BSeBr (Pnma, No. 62) (gap: HSE06, wavelength: 589, thickness: 500) was studied in r²SCAN with independent particles and HSE06's gap, at 589 nm, where its refractive index at 589 nm equals 2.16 and its birefringence at 589 nm equals 0.764.